monoclinic C₆H₁₁NO₂ [No. 14] by r2SCAN+rVV10 -> unit cell volume 608.8 Å³, number of formula units Z 4
tetragonal AgZn₂AlS₄ [No. 121] by r2SCAN+D4 -> unit cell volume 322.3 Å³, number of formula units Z 2
trigonal TiNbAlC [No. 164] by PET-MAD-S 1.6 (machine-learned potential) -> cell volume 113.8 Å³, number of formula units Z 2
orthorhombic ZrGeTe₃Se [No. 62] by r2SCAN+rVV10 -> cell volume V (Z = 4) 693.8 Å³